{"formula": "B1 AlN", "case": "Si_N center", "xc": "r2SCAN with HSE06 band edges", "remark": "further charges may be stable", "transition level ε(0/−1) measured from the VBM [eV]": 2.46, "transition level ε(0/−1) measured down from the CBM [eV]": 3.59}